First-principles data

According to r²SCAN, the Hf-Rh-Ir-Sn compound HfRhIrSn (I-4m2, tetragonal) has a conventional cell volume (8 atoms) of 134.2 Å³ and a volume per atom of 16.78 Å³. At the Stillinger-Weber (force field) level, Zn3Cd2S2Te3 (R3m, rhombohedral) shows a unit-cell volume (hexagonal axes, 30 atoms) of 802.0 Å³. At the GGA-PBEsol level, the Ru-Mo compound RuMo (P-6m2, hexagonal) shows a conventional cell volume of 28.55 Å³ and a number of atoms in the cell of 2. According to r2SCAN+rVV10, Na2HgSnI6 (R3) has a conventional cell volume (hexagonal axes, Z = 3) of 1167 Å³. According to r²SCAN, strontium aluminum carbide (SrAl2C2) (P-3m1, trigonal) has a cell volume of 70.50 Å³ and a number of formula units Z of 1. At the GGA-PBEsol level, the Co-Cu compound CoCu3 (R-3m, rhombohedral) shows a cell volume V (hexagonal axes, 12 atoms) of 133.0 Å³ and a volume per atom of 11.08 Å³. At the r2SCAN+rVV10 level, magnesium manganese iodide (MgMnI6) (R3, rhombohedral) shows a unit cell volume (hexagonal axes, Z = 3) of 844.8 Å³ and a volume per atom of 35.20 Å³. At the r²SCAN level, sodium titanium oxide (Na2TiO3) (P-1, triclinic) shows a unit cell volume (12 atoms) of 130.9 Å³. At the GGA-PBEsol level, the Ta-Rh compound Ta8Rh (I4/mmm, tetragonal) shows a volume of the unit cell of 307.9 Å³ and a number of atoms in the cell of 18. At the r²SCAN level, the V-W-Mo compound V3W3Mo (P-1, triclinic) shows a unit-cell volume (14 atoms) of 205.9 Å³ and a volume per atom of 14.71 Å³. According to r2SCAN+D3, cubic cadmium(II) telluride has a volume of the unit cell (8 atoms) of 277.3 Å³. At the optB86b-vdW level, the Hf-Rh-Hg compound Hf2RhHg3 (P4mm, tetragonal) shows a cell volume (6 atoms) of 119.1 Å³ and a volume per atom of 19.84 Å³. According to r²SCAN, Y3Zn8Ga3 (Immm) has a unit cell volume (28 atoms) of 497.6 Å³ and a volume per atom of 17.77 Å³. At the r²SCAN level, beryllium vanadium oxide (Be15VO16) (P1, triclinic) shows a unit-cell volume (Z = 1) of 230.4 Å³ and a volume per atom of 7.200 Å³. At the MACE-MPA-0+D3(BJ) (machine-learned potential) level, LiO2Br (P42/ncm, tetragonal) shows a unit cell volume of 220.8 Å³ and a number of atoms in the cell of 16. At the r2SCAN+D3(BJ) level, Si5C3 (P-43m, cubic) shows a volume of the conventional unit cell (Z = 1) of 99.09 Å³.